DFT results

Compound; Symmetry; Functional; Result
PaGeO4Cl; C2/m; DFT-r2SCAN; "mean Bader atomic volume of protactinium 15.5 Å³; mean Bader atomic volume of germanium 8.0 Å³; mean Bader atomic volume of oxygen 15.1 Å³; mean Bader atomic volume of chlorine 28.4 Å³"
Mg2AgGa7; P-4m2; DFT-r2SCAN; "mean Bader atomic volume of magnesium 8.8 Å³; mean Bader atomic volume of silver 21.3 Å³; mean Bader atomic volume of gallium 21.5 Å³"
Ag2CdF6; P-1; DFT-r2SCAN; "mean Bader atomic volume of silver 15.1 Å³; mean Bader atomic volume of cadmium 14.0 Å³; mean Bader atomic volume of fluorine 12.9 Å³"
CaCoRhGe2; I-4m2; DFT-r2SCAN; "mean Bader atomic volume of calcium 13.2 Å³; mean Bader atomic volume of cobalt 14.3 Å³; mean Bader atomic volume of rhodium 19.6 Å³; mean Bader atomic volume of germanium 18.9 Å³"
TlNiPaS3; Cmcm; DFT-r2SCAN; "mean Bader atomic volume of thallium 29.6 Å³; mean Bader atomic volume of nickel 12.9 Å³; mean Bader atomic volume of protactinium 18.7 Å³; mean Bader atomic volume of sulfur 25.8 Å³"
RbHgScCl6; P-31c; r2SCAN+rVV10; "mean Bader atomic volume of rubidium 29.0 Å³; mean Bader atomic volume of mercury 19.8 Å³; mean Bader atomic volume of scandium 9.7 Å³; mean Bader atomic volume of chlorine 33.4 Å³"
AcSnSbO6; P-31c; DFT-r2SCAN; "mean Bader atomic volume of actinium 22.9 Å³; mean Bader atomic volume of tin 10.0 Å³; mean Bader atomic volume of antimony 9.0 Å³; mean Bader atomic volume of oxygen 15.5 Å³"
Y3Cu4Zn2; C2/m; DFT-r2SCAN; "mean Bader atomic volume of yttrium 16.0 Å³; mean Bader atomic volume of copper 20.2 Å³; mean Bader atomic volume of zinc 20.1 Å³"
CaTi2WO8; C2/m; DFT-r2SCAN; "mean Bader atomic volume of calcium 11.2 Å³; mean Bader atomic volume of titanium 7.6 Å³; mean Bader atomic volume of tungsten 8.6 Å³; mean Bader atomic volume of oxygen 13.7 Å³"
ScMgNi; Cmcm; DFT-r2SCAN; "mean Bader atomic volume of scandium 12.3 Å³; mean Bader atomic volume of magnesium 19.3 Å³; mean Bader atomic volume of nickel 24.1 Å³"
SrNbF7; P2_1/m; DFT-r2SCAN; "mean Bader atomic volume of strontium 16.3 Å³; mean Bader atomic volume of niobium 8.4 Å³; mean Bader atomic volume of fluorine 13.3 Å³"
V2WMn; P4/mmm; DFT-r2SCAN; "mean Bader atomic volume of vanadium 11.0 Å³; mean Bader atomic volume of tungsten 19.1 Å³; mean Bader atomic volume of manganese 14.7 Å³"